Calculated properties

tetragonal Sr2Mg (space group P4/mmm) | DFT-r2SCAN | states at the Fermi level per eV per atom of its element (Sr 4d): 1.03
BaCaZnAs2 (space group Cmc21) | r2SCAN+rVV10 | rms displacement along one axis at 298 K (Ba): 0.108 Å | rms displacement along one axis at 298 K (Ca): 0.097 Å | rms displacement along one axis at 298 K (Zn): 0.107 Å | rms displacement along one axis at 298 K (As): 0.092 Å